Compound & Space group & Case & Functional & Remark & Result \\
\hline
intermetallic BaAlSn & P-6m2, no. 187 & - & HSE & - & calculated band-gap energy 0.00 eV \\
intermetallic Ca2Al & Pnma, no. 62 & - & r²SCAN & - & C_abs/V of a small sphere in water (400–700 nm) 32 μm²/μm³; C_abs/V of a small sphere in water (700–1350 nm) 6.1 μm²/μm³ \\
Ho3NSe3 & C2/c & - & r²SCAN & - & energy offset between the first and second valence bands 0.14 eV \\
MgIrGe (magnesium iridium germanide) & P4/nmm, no. 129 & (100) slab, film thickness 12.2 Å & DFT-LDA & - & work function Φ 4.49 eV \\
Tl2BiP2S7 & C2/c & - & revPBE & it relaxed far from the starting structure & formation enthalpy -0.37 eV atom⁻¹ \\
ZnInGaO4 & R3m & Zr on In's site & DD-RSH-CAM & further charges may be stable & trap level Et − Ev (+/0) 4.44 eV; trap depth Ec − Et (+/0) 0.03 eV \\
Zr2SnS6 (zirconium tin sulfide) & P-3m1, no. 164 & - & rev-vdW-DF2 & - & CBM effective mass 0.53 m_e \\
intermetallic Au2Zn & Immm, no. 71 & - & r²SCAN & - & imaginary part of the dielectric constant due to interband transitions at 0.5 eV 18; imaginary part of the dielectric constant due to interband transitions at 0.75 eV 19; imaginary part of the dielectric constant due to interband transitions at 1 eV 31; imaginary part of the dielectric constant due to interband transitions at 1.25 eV 21; imaginary part of the dielectric constant due to interband transitions at 1.5 eV 12; imaginary part of the dielectric constant due to interband transitions at 2 eV 7.4 \\
GaAl2P2As & I-4m2, no. 119 & - & GGA-PBEsol & - & lowest zone-center optical phonon frequency (negative if imaginary) 92.12 cm-1; average ε∞ 9.524; mean long-wavelength refractive index 3.086 \\
AgPdF4 (silver palladium fluoride) & C2/m, no. 12 & - & r²SCAN & - & Pd–F nearest-neighbor distance 1.96 angstrom; Ag–F nearest-neighbor distance 2.35 angstrom \\
intermetallic VNi & Amm2, no. 38 & - & DFT-LDA & - & DOS within ~0.2 eV of EF 1.462 states/eV per atom \\
Bi2OSe2 & Cmc2_1, no. 36 & - & r²SCAN & - & Kurtz–Perry effective second-harmonic generation coefficient dKP 50.5 pm/V; d_max for E(2ω) ∥ E(ω) 120 pm/V; Miller's rule coefficient Δ 0.036 pm/V \\
ZnBeO2 & I-42d & (110) surface, ending in O over ZnBe & r²SCAN & - & surface relaxation Δz of the outer O atoms (relative to the slab center, outward positive) -0.04 angstrom \\
Pd7Se2(001) [P2_1/c] on a W(110) [Im-3m] substrate & - & - & r²SCAN+rVV10 & - & work per unit area to separate the interface into two free surfaces 3.82 J/m2; minimum distance across the interface d_min 2.55 angstrom; work function difference (Pd7Se2 minus W) -0.02 eV \\
KLu2NbO6 & R3 & - & MACE-MPA-0 (machine-learned potential) & - & bulk modulus B 118 GPa \\
calcium ferrite-type magnesium aluminum oxide & - & hydrogen at an interstitial site (H_i), under the most favorable growth conditions for the defect & r²SCAN with HSE06 band edges & - & formation energy ΔEf with the Fermi level at the center of the bandgap 2.65 eV \\